Computed values

With r²SCAN, we obtain for the Ti₃Bi(100) surface (Pm-3n) (terminated by a half layer of Ti over Ti₂Bi) an outer atoms move out from slab middle (Ti) of -0.20 Å.

Calculations on the Bi₃NbO₇(010) surface (P-1) (terminated by Bi over Bi and O) with r²SCAN yield an outer atoms move out from slab middle (Bi) of -0.78 Å.

Calculations on the (102) surface of Cd2TeSe (I-42d) (ending in Cd over Cd2Te2Se2) with r²SCAN+rVV10 yield an outer atoms move out from slab middle (Cd) of -0.59 Å.

Calculations on the YIrGe₂(103) surface (Immm) (terminated by YGe₂ over 2 Ge) with r²SCAN yield an outer atoms move out from slab middle (Y) of -0.17 Å and an outer atoms move out from slab middle (Ge) of -0.07 Å.

Calculations on the NbCoB₂(101) surface (Pnma) (terminated by 2 Co over 2 B) with r²SCAN yield an outer atoms move out from slab middle (Co) of -0.01 Å.

With r²SCAN, we obtain for the IrF₃(10-11) surface (R-3c) (terminated by a half layer of Ir over F) an outer atoms move out from slab middle (Ir) of -0.42 Å.

With r²SCAN, we obtain for the CuWO₄(001) surface (P-1) (terminated by a half layer of O over WO₂) an outer atoms move out from slab middle (O) of -0.01 Å.

Calculations on the Ni₂Si(P₂O₇)₂(001) surface (C2/c) (terminated by O over O and P) with r²SCAN+U yield an outer atoms move out from slab middle (O) of -0.07 Å.